Computed values

At the r2SCAN meta-GGA level, Sr₃Cu₂Sc₂O₅S₂ [I4/mmm] shows a frequency of the strongest IR mode of 545 cm^-1, an integrated molar absorption coefficient of the strongest IR band of 2937 km/mol, a summed IR intensity ΣI_IR of 11257 km/mol and a highest polar longitudinal optical phonon frequency of 805 cm^-1.
According to r2SCAN meta-GGA, wurtzite beryllium sulfide [P6₃mc] has a frequency of the strongest IR mode of 566 cm^-1, an integrated molar absorption coefficient of the strongest IR band of 723 km/mol, a summed IR intensity ΣI_IR of 1128 km/mol and a highest polar longitudinal optical phonon frequency of 671 cm^-1.
At the r2SCAN meta-GGA level, yttrium dititanate [C2/m] shows a frequency of the strongest IR mode of 623 cm^-1, an integrated molar absorption coefficient of the strongest IR band of 3373 km/mol, a summed IR intensity ΣI_IR of 13892 km/mol and a highest polar longitudinal optical phonon frequency of 933 cm^-1.
At the r²SCAN+U and HSE06 level, MgCoTeO6 [P-31c] shows a frequency of the strongest IR mode of 450 cm^-1, an integrated molar absorption coefficient of the strongest IR band of 2511 km/mol, a summed IR intensity ΣI_IR of 6379 km/mol and a highest polar longitudinal optical phonon frequency of 749 cm^-1.
At the r2SCAN meta-GGA level, Cu₂P₇ [C2/m] shows a frequency of the strongest IR mode of 288 cm^-1, an integrated molar absorption coefficient of the strongest IR band of 41.8 km/mol, a summed IR intensity ΣI_IR of 266 km/mol and a highest polar longitudinal optical phonon frequency of 495 cm^-1.
According to r²SCAN+U and HSE06, Ag₂FeInO₄ [P-3m1] has a frequency of the strongest IR mode of 276 cm^-1, an integrated molar absorption coefficient of the strongest IR band of 2009 km/mol, a summed IR intensity ΣI_IR of 4983 km/mol and a highest polar longitudinal optical phonon frequency of 666 cm^-1.
According to r²SCAN+U, Ga2TiF8 [C2/m] has a frequency of the strongest IR mode of 543 cm^-1, an integrated molar absorption coefficient of the strongest IR band of 1079 km/mol, a summed IR intensity ΣI_IR of 5639 km/mol and a highest polar longitudinal optical phonon frequency of 681 cm^-1.
At the r²SCAN+U and HSE06 level, Ni₂PdTiO₆ [R3] shows a frequency of the strongest IR mode of 473 cm^-1, an integrated molar absorption coefficient of the strongest IR band of 3199 km/mol, a summed IR intensity ΣI_IR of 12636 km/mol and a highest polar longitudinal optical phonon frequency of 736 cm^-1.
At the r²SCAN+rVV10 and r²SCAN level, HgCdS₂ [P-4m2] shows a frequency of the strongest IR mode of 201 cm^-1, an integrated molar absorption coefficient of the strongest IR band of 876 km/mol, a summed IR intensity ΣI_IR of 1379 km/mol and a highest polar longitudinal optical phonon frequency of 283 cm^-1.
At the r²SCAN+U and PBEsol+U level, LiSrNiF₆ [P-31c] shows a frequency of the strongest IR mode of 388 cm^-1, an integrated molar absorption coefficient of the strongest IR band of 646 km/mol, a summed IR intensity ΣI_IR of 2435 km/mol and a highest polar longitudinal optical phonon frequency of 576 cm^-1.
According to r²SCAN+U and HSE06, nickel(II) nitrate [Pa-3] has a frequency of the strongest IR mode of 1378 cm^-1, an integrated molar absorption coefficient of the strongest IR band of 4959 km/mol, a summed IR intensity ΣI_IR of 5509 km/mol and a highest polar longitudinal optical phonon frequency of 1483 cm^-1.
According to r²SCAN+U and HSE06, MnPtHfO₆ [P4₂nm] has a frequency of the strongest IR mode of 507 cm^-1, an integrated molar absorption coefficient of the strongest IR band of 2752 km/mol, a summed IR intensity ΣI_IR of 9270 km/mol and a highest polar longitudinal optical phonon frequency of 781 cm^-1.
At the r2SCAN meta-GGA level, Ag2SiF6 [C2/m] shows a frequency of the strongest IR mode of 716 cm^-1, an integrated molar absorption coefficient of the strongest IR band of 590 km/mol, a summed IR intensity ΣI_IR of 2401 km/mol and a highest polar longitudinal optical phonon frequency of 794 cm^-1.
According to r2SCAN meta-GGA, U₂SiO₈·2H₂O [Fddd] has a frequency of the strongest IR mode of 3646 cm^-1, an integrated molar absorption coefficient of the strongest IR band of 3308 km/mol, a summed IR intensity ΣI_IR of 15885 km/mol and a highest polar longitudinal optical phonon frequency of 3680 cm^-1.
According to r2SCAN meta-GGA, In₄Sn₃O₁₂ [P-1] has a frequency of the strongest IR mode of 428 cm^-1, an integrated molar absorption coefficient of the strongest IR band of 1452 km/mol, a summed IR intensity ΣI_IR of 13223 km/mol and a highest polar longitudinal optical phonon frequency of 714 cm^-1.
According to r2SCAN meta-GGA, BaZnB2O5 [C2] has a frequency of the strongest IR mode of 1349 cm^-1, an integrated molar absorption coefficient of the strongest IR band of 2294 km/mol, a summed IR intensity ΣI_IR of 6344 km/mol and a highest polar longitudinal optical phonon frequency of 1472 cm^-1.